{"formula": "Li6NpO6", "sg": "R-3m, #166", "xc": "HSE06", "calculated smallest direct band-gap energy Eg,dir [eV]": 4.32}
{"formula": "Sc12ZnIn3", "sg": "P4/mmm, #123", "xc": "r2SCAN", "Sc-3d N(EF) per eV per Sc atom": 0.82, "Zn-3d N(EF) per eV per Zn atom": 0.014, "In-5s N(EF) per eV per In atom": 0.004, "In-5p N(EF) per eV per In atom": 0.16}